DFT results

With r²SCAN, we obtain for tetragonal Y₅Pd₄Al (P4/mmm, #123) an ω_p of 4.69 eV, a r.m.s. Fermi speed of 5.76 ×10⁵ m/s, a ρ_0λ product of 13.8 ×10⁻¹⁶ Ω m², a lowest plasma frequency ω_p of 3.66 eV, a ħω_p (max) of 5.13 eV and a ρ_0λ along the best axis of 11.6 ×10⁻¹⁶ Ω m².

Calculations on trigonal Hf₂Se₃S (P-3m1, #164) with PET-OMat-S+D3(BJ) (machine-learned potential) yield a bulk modulus of 38 GPa.

Calculations on orthorhombic WCoPt₆ (Fmmm, #69) with r²SCAN (remark: doubtful) yield an E_f of -0.20 eV per atom.

Calculations on a Pb_{Al} center in a-Zr₀.₁₈₁₈Al₀.₁₈₁₈O₀.₆₃₆₄ (mean across sites) with HSE06 (remark: this method missed its lab check; a learned potential made the glass) yield a vertical transition level (-1 → 0) relative to the valence band maximum of 0.62 eV and a vertical transition level (-1 → 0), depth below the conduction band minimum of 4.65 eV.

With r²SCAN, we obtain for Ti2Ni9Pt (P4/mmm) a density of states at the Fermi level with spin-orbit coupling of 0.83 per eV per atom and a SOC-corrected cohesive energy of 4.92 eV per atom.

Calculations on tetragonal CuAuIn₂Se₄ (I-42m, #121) with r²SCAN+rVV10 yield a N(E_F) of 0.007 per eV per atom.

Calculations on rhombohedral Li₄Pm₃TmTe₈ (R-3m, #166) with r²SCAN+rVV10 shifted to the HSE06 gap yield a long-wavelength index of refraction of 2.80, a high-frequency dielectric constant of 7.86, a n at 589 nm of 3.26, an optical birefringence (λ → ∞) of 0.131, a birefringence at 589 nm of 0.272 and an optical absorption edge at 1 μm⁻¹ (direct transitions only) of 2.58 eV.

Calculations on rhombohedral Ba₂ScTaSe₆ (R-3m, #166) with r²SCAN+rVV10 yield an interband ε_2 at 3 eV of 5.7 and an interband ε_2 at 5 eV of 6.8.

Calculations on orthorhombic Sc₂CuZn₅ (Cmcm, #63) with r²SCAN yield a perceptual lightness L* of 81, a CIELAB a* of 2, a CIE b* of 18 and a C* of 19.

Calculations on La4SnTe2Se (P2/m) with r²SCAN+rVV10 yield a volume of 32.9 Å³/atom.

With PBEsol+D3, we obtain for triclinic BaSi₇P₁₀ (P1, #1) an electron effective mass m* of 0.33 m₀.

With AM05, we obtain for B19 MoPt (-1.6% (010) biaxial strain) a volume of 14.5 Å³/atom.

Calculations on triclinic Sr₅Ti₅O₁₃ (P-1, #2) with r²SCAN yield a volume of 13.1 Å³/atom.

Calculations on RbSrNpBr6 (P-31c) with r²SCAN+rVV10 shifted to the HSE06 gap yield a refractive index at 589 nm (E ⊥ c) of 1.70 and a refractive index for 589 nm light polarised parallel to the c-axis of 1.68.

With r²SCAN, we obtain for trigonal Ti₄CP₂N (P-3m1, #164) a N(E_F) of 0.43 per eV per atom.

Calculations on orthorhombic Ca₄Au₃Al (Pmm2, #25) with r²SCAN yield a N(E_F) of 0.64 per eV per atom.